Calculated properties

Sn2Ge3C in Cm / r²SCAN+SOC / density of states N(E) averaged over approximately E_F ± 0.2 eV: 0.045 states/eV per atom
CdHg2TeSSe in P2_1 / DFT-r2SCAN / softest optical mode frequency at q = 0 (negative if unstable): 20.16 cm⁻¹
Y3GaO6 in Cmc2_1 / r²SCAN's bands fitted to HSE06's (with spin-orbit coupling) / band-gap energy of the bands employed, from HSE06 with spin-orbit coupling (SOC): 5.48 eV
GeSiC2 in P-6m2, +1.5% uniaxial strain along [1-100] / rev-vdW-DF2 / calculated E_gap: 1.39 eV
amorphous Si93Ti7 oxide / r²SCAN with HSE06's shift (remark: a learned potential made the glass) / RI at 633 nm: 1.479
Zr3Cu2Zn7 in R-3m / DFT-r2SCAN / net magnetic moment μ: 0.21 μB/atom
ScMoB4 in Immm / DFT-r2SCAN / interband imaginary permittivity ε″ at 3 eV: 12 / interband imaginary permittivity ε″ at 5 eV: 9.9
TaVN in P4/nmm / MACE-MPA-0 (machine-learned potential) / compression modulus: 270 GPa
half-Heusler ZrRuTe / DFT-r2SCAN / calculated a_V (lowest direct gap): -8.14 eV / bulk modulus under hydrostatic loading: 151 GPa
Ca3PdAg2 in P4/mmm / DFT-r2SCAN / orbital-resolved DOS at E_F for Ca 3d (eV⁻¹ per Ca atom): 0.61 / orbital-resolved DOS at E_F for Pd 4d (eV⁻¹ per Pd atom): 0.079 / orbital-resolved DOS at E_F for Ag 4d (eV⁻¹ per Ag atom): 0.028
SrLa8Co4 in I4/m / DFT-r2SCAN / interband imaginary permittivity ε″ at 0.5 eV: 68 / interband imaginary permittivity ε″ at 0.75 eV: 52 / interband imaginary permittivity ε″ at 1 eV: 40 / interband imaginary permittivity ε″ at 1.25 eV: 29 / interband imaginary permittivity ε″ at 1.5 eV: 23 / interband imaginary permittivity ε″ at 2 eV: 20
BaCu in P63/mmc / r²SCAN+rVV10 / ħω_p (intraband, unscreened): 2.88 eV / smallest eigenvalue of the unscreened plasma frequency tensor: 2.70 eV / energy of the lowest plasmon mode: 6.85 eV / plasmonic FOM (−Re ε/Im ε) at 633 nm: 1.1 / absorptance averaged over the solar spectrum in the opaque limit: 41 % / visible transmittance T_vis at a film thickness of 10 nm: 50 %
Pd3Se2S in P42/mbc / DFT-r2SCAN / DOS effective mass m_d* of the conduction band: 0.51 m_0 / N_C (300 K): 9.1e+18 cm^-3 / energy separation to the next conduction band: 0.00 eV / hole effective mass: 3.3 m_0 / density of states effective mass of holes: 5.9 m_0 / N_v at 300 K: 3.6e+20 cm^-3
stannite CuZn2GaSe4 (101), terminated by a half layer of Cu, with Se beneath, from the bulk band edges / DFT-HSE06 / surface IP: 5.82 eV
MgPSe2S in C2/m / r²SCAN+rVV10 / d_NN(P–S): 2.04 angstrom / d_NN(P–Se): 2.19 angstrom / d_NN(Mg–S): 2.63 angstrom
ScInW2O8 in P-3m1 / DFT-PBEsol / softest optical mode frequency at q = 0 (negative if unstable): 14.62 cm⁻¹ / average high-frequency dielectric constant: 3.657 / isotropically averaged refractive index n(λ → ∞): 1.912 / linear birefringence (e-ray index minus o-ray index): -0.087